Sr₃MgPdO₆ in No. 167, calculated at 300 K by r2SCAN meta-GGA → median heat-carrier MFP 28 nm, median speed of heat-carrying phonons 3.3 km s⁻¹, τ_median of heat-conducting phonons 7.2 ps
RbAlSe₂ in No. 70, calculated at 300 K by r2SCAN+rVV10 → median heat-carrier MFP 4.4 nm, median speed of heat-carrying phonons 1.9 km s⁻¹, τ_median of heat-conducting phonons 2.1 ps
BeGeSb₂ in No. 122, calculated at 600 K by r2SCAN+rVV10 → median heat-carrier MFP 200 nm, median speed of heat-carrying phonons 2.3 km s⁻¹, τ_median of heat-conducting phonons 76 ps
AgInSiSe₄ in No. 82, calculated at 600 K by r2SCAN+rVV10 → median heat-carrier MFP 21 nm, median speed of heat-carrying phonons 1.5 km s⁻¹, τ_median of heat-conducting phonons 12 ps
Cs2GeCl6 in Fm-3m, at 300 K by r2SCAN+rVV10 → median heat-carrier MFP 12 nm, median speed of heat-carrying phonons 1.5 km s⁻¹, τ_median of heat-conducting phonons 7.1 ps
ordered Mg₀.₅Zn₀.₅Se in No. 33, calculated at 300 K by r2SCAN+rVV10 → median heat-carrier MFP 130 nm, median speed of heat-carrying phonons 2.1 km s⁻¹, τ_median of heat-conducting phonons 64 ps
BaCrP2O7 in P-1, at 600 K by r2SCAN+U → median heat-carrier MFP 3.7 nm, median speed of heat-carrying phonons 2.3 km s⁻¹, τ_median of heat-conducting phonons 1.6 ps
KAl(CO₃)₂ in No. 148, calculated at 300 K by r2SCAN meta-GGA → median heat-carrier MFP 16 nm, median speed of heat-carrying phonons 3.3 km s⁻¹, τ_median of heat-conducting phonons 4.8 ps